First-principles data

| Crystal | Space group | Method | Result |
|---|---|---|---|
| Ca2LaYTe4 | P2/m | r2SCAN+rVV10 | product of resistivity and electron mean free path along the least favourable axis 31.6 ×10⁻¹⁶ Ω m² |
| Mg11Cu4Zn9 | Cmmm | DFT (r2SCAN) | product of resistivity and electron mean free path along the least favourable axis 16.1 ×10⁻¹⁶ Ω m² |
| Ti6Mn5Au | Immm | DFT (r2SCAN) | product of resistivity and electron mean free path along the least favourable axis 11.6 ×10⁻¹⁶ Ω m²; transport spin polarization Pt 57 % |
| D022-MgAl3 | - | DFT (r2SCAN) | product of resistivity and electron mean free path along the least favourable axis 6.86 ×10⁻¹⁶ Ω m² |
| LaAuCd2 | Cmcm | DFT (r2SCAN) | product of resistivity and electron mean free path along the least favourable axis 23.4 ×10⁻¹⁶ Ω m² |
| Np3Si2 | P4/mbm | DFT (r2SCAN) | product of resistivity and electron mean free path along the least favourable axis 27.4 ×10⁻¹⁶ Ω m²; transport spin polarization Pt -10 % |
| La2PtCu | Amm2 | DFT (r2SCAN) | product of resistivity and electron mean free path along the least favourable axis 15.9 ×10⁻¹⁶ Ω m² |
| TmCoGe | Pnma | DFT (r2SCAN) | product of resistivity and electron mean free path along the least favourable axis 56.8 ×10⁻¹⁶ Ω m² |